Calculated properties

SrY2Ag2Al7 (space group R-3m, No. 166) | DFT (r2SCAN) | formation energy relative to the convex hull 0.0 meV/atom | energy of cohesion 3.88 eV atom⁻¹ | DOS at EF 0.41 per eV per atom | bare Sommerfeld coefficient 11.6 mJ/(mol K²) | ρ 4.61 g/cm³
Co2Zr3B2N3 (space group I4/mmm) | DFT (r2SCAN) | formation energy relative to the convex hull 72 meV/atom | energy of cohesion 6.56 eV atom⁻¹ | DOS at EF 0.42 per eV per atom | bare Sommerfeld coefficient 9.9 mJ/(mol K²) | ρ 7.13 g/cm³
FeCo2InGa3 (space group C2/m, No. 12) | PBEsol+DMFT | Sommerfeld coefficient γ 23.653 mJ/(mol K²)
CoPt6In (space group P4/mmm, No. 123), +1% biaxial strain in the (001) plane, other dimensions held | PBEsol+DMFT (remark: not the ground state) | Sommerfeld coefficient γ 79.296 mJ/(mol K²)
Sc3Rh2Au (space group P4/mmm) | DFT (r2SCAN) | formation energy relative to the convex hull 20 meV/atom | energy of cohesion 5.38 eV atom⁻¹ | DOS at EF 0.44 per eV per atom | bare Sommerfeld coefficient 6.24 mJ/(mol K²) | ρ 8.50 g/cm³ | DFT+SOC formation energy -0.991 eV atom⁻¹
CoCr2Te4 (space group C2/m, No. 12) | DFT (r2SCAN) | formation energy relative to the convex hull 31 meV/atom | energy of cohesion 3.30 eV atom⁻¹ | DOS at EF 0.31 per eV per atom | bare Sommerfeld coefficient 5.04 mJ/(mol K²) | ρ 6.89 g/cm³ | DFT+SOC formation energy -0.329 eV atom⁻¹
LaTiSb3 (space group Pbcm) | r2SCAN+rVV10 | formation energy relative to the convex hull 6 meV/atom | energy of cohesion 4.39 eV atom⁻¹ | DOS at EF 0.42 per eV per atom | bare Sommerfeld coefficient 4.90 mJ/(mol K²) | ρ 6.90 g/cm³ | DFT+SOC formation energy -0.888 eV atom⁻¹
CrNi5 (space group P-62m, No. 189) | PBEsol+DMFT | Sommerfeld coefficient γ 47.118 mJ/(mol K²)
Ca2MgCu3 (space group P6_3/mmc, No. 194) | DFT (r2SCAN) | formation energy relative to the convex hull 89 meV/atom | energy of cohesion 2.95 eV atom⁻¹ | DOS at EF 0.61 per eV per atom | bare Sommerfeld coefficient 8.64 mJ/(mol K²) | ρ 4.21 g/cm³
Tb5Ga3 (space group I4/mcm, No. 140) | DFT (r2SCAN) | formation energy relative to the convex hull 13 meV/atom | DOS at EF 0.73 per eV per atom | bare Sommerfeld coefficient 13.76 mJ/(mol K²) | ρ 8.07 g/cm³ | net moment of the non-4f electrons 0.80 μB per formula unit
Sc2TiGaO (space group P4/mmm, No. 123) | PBEsol+DMFT | Sommerfeld coefficient γ 14.500 mJ/(mol K²)
amorphous silicon phosphorus oxide (Si0.92P0.08O2.04) | r2SCAN+rVV10 (remark: a learned potential made the glass) | phonon entropy at 300 K 1.71 k_B per atom | phonon zero-point energy 105 meV/atom